DFT results

Compound & Symmetry & Case & Method & Remark & Result & experiment \\
\hline
nickel monophosphide (NiP) & Cmcm, no. 63 & - & PBEsol+DMFT & - & γ$_{el}$ 2.066 mJ/(mol K²) & - \\
Sc$_2$IrCu & Fm-3m, no. 225 & - & DFT-r2SCAN & - & distance to the convex hull 0.0 meV/atom; E$_{coh}$ per atom 5.51 eV atom⁻¹; density of states at the Fermi energy 0.52 per eV per atom; unrenormalised electronic heat capacity coefficient 4.92 mJ/(mol K²); ρ 8.58 g/cc; E$_{form}$ (SOC) -0.736 eV atom⁻¹ & - \\
RuPdSi2 & Pmc21 & - & PBEsol+DMFT & - & γ$_{el}$ 0.992 mJ/(mol K²) & - \\
Ni8Si & I4/mmm & - & r²SCAN, quasi-harmonic to first order, at constant pressure, with the electrons' part, if any & - & r2SCAN-calculated heat capacity Cp at room temperature 214.2 J/(mol K) & - \\
CrAsP & C2/m, no. 12 & - & DFT-r2SCAN & - & distance to the convex hull 180 meV/atom; E$_{coh}$ per atom 3.45 eV atom⁻¹; density of states at the Fermi energy 0.33 per eV per atom; unrenormalised electronic heat capacity coefficient 2.37 mJ/(mol K²); ρ 6.01 g/cc & - \\
YPdAsO & P4/nmm, no. 129 & - & DFT-r2SCAN & - & distance to the convex hull 77 meV/atom; E$_{coh}$ per atom 5.48 eV atom⁻¹; density of states at the Fermi energy 0.37 per eV per atom; unrenormalised electronic heat capacity coefficient 3.52 mJ/(mol K²); ρ 7.08 g/cc & - \\
HfCrNb$_2$C$_4$ & C2/m, no. 12 & using the TiCrNb$_2$C$_4$ cell parameters & PBEsol+DMFT & - & γ$_{el}$ 23.552 mJ/(mol K²) & - \\
ordered Sr$_{0.75}$Ca$_{0.25}$S & P4/mmm, no. 123 & - & r²SCAN+rVV10 & - & heat capacity at 50 K and constant volume 12.6 J/(mol K); heat capacity at 100 K and constant volume 31.0 J/(mol K); heat capacity at 200 K and constant volume 43.6 J/(mol K); heat capacity at 298 K and constant volume 46.8 J/(mol K); heat capacity at 600 K and constant volume 49.2 J/(mol K); heat capacity at 1000 K and constant volume 49.6 J/(mol K) & - \\
HfZr$_2$Ni$_2$Rh$_2$As$_4$ & Pm, no. 6 & - & DFT-r2SCAN & - & distance to the convex hull 73 meV/atom; E$_{coh}$ per atom 5.38 eV atom⁻¹; density of states at the Fermi energy 0.68 per eV per atom; unrenormalised electronic heat capacity coefficient 17.5 mJ/(mol K²); ρ 8.88 g/cc; E$_{form}$ (SOC) -0.883 eV atom⁻¹ & - \\
MgCu$_4$Al & F-43m, no. 216 & - & DFT-r2SCAN & - & distance to the convex hull 57 meV/atom; E$_{coh}$ per atom 3.61 eV atom⁻¹; density of states at the Fermi energy 0.44 per eV per atom; unrenormalised electronic heat capacity coefficient 6.24 mJ/(mol K²); ρ 6.34 g/cc & - \\
NiPTe & Pmn2$_1$, no. 31 & - & DFT-r2SCAN & - & distance to the convex hull 161 meV/atom; E$_{coh}$ per atom 3.61 eV atom⁻¹; density of states at the Fermi energy 0.54 per eV per atom; unrenormalised electronic heat capacity coefficient 3.84 mJ/(mol K²); ρ 6.66 g/cc; E$_{form}$ (SOC) -0.165 eV atom⁻¹ & - \\
Ti3Ni20B6 & Fm-3m & - & DFT-r2SCAN & - & heat capacity at 50 K and constant volume 75 J/(mol K); heat capacity at 100 K and constant volume 287 J/(mol K); heat capacity at 200 K and constant volume 519 J/(mol K); heat capacity at 298 K and constant volume 612 J/(mol K); heat capacity at 600 K and constant volume 690 J/(mol K); heat capacity at 1000 K and constant volume 710 J/(mol K) & - \\
ScNi$_3$Si$_2$ & P6/mmm, no. 191 & - & DFT-r2SCAN & - & distance to the convex hull 52 meV/atom; E$_{coh}$ per atom 5.26 eV atom⁻¹; density of states at the Fermi energy 0.58 per eV per atom; unrenormalised electronic heat capacity coefficient 8.28 mJ/(mol K²); ρ 5.97 g/cc & - \\
NiAu$_2$Zn$_3$ & P4/mmm, no. 123 & - & PBEsol+DMFT & - & γ$_{el}$ 4.890 mJ/(mol K²) & - \\
anatase titanium dioxide (TiO2) & I4$_1$/amd, no. 141 & - & DFT-PBEsol & - & softest optical mode frequency at q = 0 (negative if unstable) 139.6 cm⁻¹; orientation-averaged linear thermal expansion coefficient α$_L$(300 K) 5.021 ppm/°C; macroscopic Grüneisen parameter at room temperature 0.997; C$_p$(300 K) 56.22 J/(mol K); entropy at 298.15 K 51.93 J/(mol K) & linear thermal expansion coefficient = 10.2 10⁻⁶/K (anatase, polycrystal), heat capacity = 56.7 J/(mol K) (anatase, 298 K), standard entropy = 49.92 J/(mol K) (anatase, 298 K); TiO2 (phase not stated): Grüneisen parameter = 1.72 \\
WCo$_3$ & - & (100) film, t$_{film}$ ≈ 8 Å, surface ∥ parent {0001}_hex, Ir replacing the outermost Co & PBEsol+DMFT & - & γ$_{el}$ 16.328 mJ/(mol K²) & - \\
Hf$_6$VAs$_2$ & P-62m, no. 189 & - & DFT-r2SCAN & - & distance to the convex hull 78 meV/atom; E$_{coh}$ per atom 5.96 eV atom⁻¹; density of states at the Fermi energy 0.67 per eV per atom; unrenormalised electronic heat capacity coefficient 14.31 mJ/(mol K²); ρ 12.22 g/cc; E$_{form}$ (SOC) -0.564 eV atom⁻¹ & - \\
Mg$_2$TaMoO$_6$ & R3, no. 146 & - & r²SCAN+U & - & lattice vibrational entropy at 50 K 7 J/(mol K); lattice vibrational entropy at 100 K 33 J/(mol K); lattice vibrational entropy at 200 K 104 J/(mol K); lattice vibrational entropy at 298 K 170 J/(mol K); lattice vibrational entropy at 600 K 319 J/(mol K); lattice vibrational entropy at 1000 K 440 J/(mol K) & - \\
La$_2$SbTe & P4/mmm, no. 123 & - & r²SCAN+rVV10 & - & distance to the convex hull 0.0 meV/atom; E$_{coh}$ per atom 5.16 eV atom⁻¹; density of states at the Fermi energy 0.41 per eV per atom; unrenormalised electronic heat capacity coefficient 3.88 mJ/(mol K²); ρ 6.40 g/cc; E$_{form}$ (SOC) -1.719 eV atom⁻¹ & - \\
Sc$_2$Fe$_5$GaB$_2$ & P4/mbm, no. 127 & - & DFT-r2SCAN & - & distance to the convex hull 178 meV/atom; E$_{coh}$ per atom 4.89 eV atom⁻¹; density of states at the Fermi energy 0.45 per eV per atom; unrenormalised electronic heat capacity coefficient 10.5 mJ/(mol K²); ρ 6.44 g/cc & - \\
Ba3P6O6N8 & P-3 & - & DFT-r2SCAN & - & heat capacity at 50 K and constant volume 60 J/(mol K); heat capacity at 100 K and constant volume 140 J/(mol K); heat capacity at 200 K and constant volume 269 J/(mol K); heat capacity at 298 K and constant volume 354 J/(mol K); heat capacity at 600 K and constant volume 485 J/(mol K); heat capacity at 1000 K and constant volume 538 J/(mol K) & - \\
La$_6$RuAu$_2$ & P2$_1$/c, no. 14 & - & DFT-r2SCAN & - & distance to the convex hull 41 meV/atom; E$_{coh}$ per atom 4.59 eV atom⁻¹; density of states at the Fermi energy 0.99 per eV per atom; unrenormalised electronic heat capacity coefficient 21.06 mJ/(mol K²); ρ 7.59 g/cc; E$_{form}$ (SOC) -0.523 eV atom⁻¹ & - \\
a-Si$_{0.85}$Mg$_{0.15}$O$_{0.74}$N$_{0.74}$ & - & - & r²SCAN+rVV10 & a learned potential made the glass & S$_{vib}$ at room temperature 1.46 k_B per atom; vibrational zero-point energy 104 meV/atom & - \\
Hf$_3$Zr$_6$Ti$_3$Fe$_2$Se$_4$ & P31m, no. 157 & - & PBEsol+DMFT & - & γ$_{el}$ 40.37 mJ/(mol K²) & - \\
KRuO$_3$ & R-3, no. 148 & - & PBEsol+DMFT & - & γ$_{el}$ 7.180 mJ/(mol K²) & - \\
CaAs$_2$P & P-1, no. 2 & - & DFT-r2SCAN & - & distance to the convex hull 5 meV/atom; E$_{coh}$ per atom 3.50 eV atom⁻¹; density of states at the Fermi energy 0.007 per eV per atom; unrenormalised electronic heat capacity coefficient 0.060 mJ/(mol K²); ρ 4.09 g/cc & - \\
Rh$_3$AuGa$_2$ & P4/mmm, no. 123 & - & DFT-r2SCAN & - & distance to the convex hull 12 meV/atom; E$_{coh}$ per atom 4.72 eV atom⁻¹; density of states at the Fermi energy 0.47 per eV per atom; unrenormalised electronic heat capacity coefficient 6.66 mJ/(mol K²); ρ 12.5 g/cc; E$_{form}$ (SOC) -0.482 eV atom⁻¹ & - \\
BaTeSe$_2$ & Pm, no. 6 & - & r²SCAN+rVV10 & - & distance to the convex hull 19 meV/atom; E$_{coh}$ per atom 3.76 eV atom⁻¹; density of states at the Fermi energy 0.06 per eV per atom; unrenormalised electronic heat capacity coefficient 0.56 mJ/(mol K²); ρ 5.60 g/cc; E$_{form}$ (SOC) -1.225 eV atom⁻¹ & - \\
AuCd-type NbPt & - & - & DFT-r2SCAN & - & softest optical mode frequency at q = 0 (negative if unstable) 84.35 cm⁻¹; orientation-averaged linear thermal expansion coefficient α$_L$(300 K) 8.061 ppm/°C; macroscopic Grüneisen parameter at room temperature 2.394; C$_p$(300 K) 49.66 J/(mol K); entropy at 298.15 K 71.96 J/(mol K) & - \\
YSc$_2$Rh & Pnma, no. 62 & - & DFT-r2SCAN & - & distance to the convex hull 23 meV/atom; E$_{coh}$ per atom 4.93 eV atom⁻¹; density of states at the Fermi energy 0.93 per eV per atom; unrenormalised electronic heat capacity coefficient 8.76 mJ/(mol K²); ρ 5.03 g/cc & - \\
Ti$_3$ZnC & R-3m, no. 166 & - & PBEsol+DMFT & - & γ$_{el}$ 9.675 mJ/(mol K²) & - \\
Co$_5$PtNi$_2$ & I4/mmm, no. 139 & - & PBEsol+DMFT & - & γ$_{el}$ 196.72 mJ/(mol K²) & - \\